compound & space group & theory & enthalpy of formation [eV per atom] \\
\hline
Rb3PuF6 & C2 & r2SCAN+U & -3.4 \\
Sc3RuIn3Si2 & P-62m, no. 189 & DFT-r2SCAN & -0.5 \\
CsLiCdTe2 & I-4m2 & DFT-HSE06 & -1.0 \\
GaAlPSb & Cm & DFT-r2SCAN & -0.4 \\